{"formula": "CsCl-type YTl", "sg": "Pm-3m", "xc": "r2SCAN", "net magnetic moment [μB/atom]": 0.00}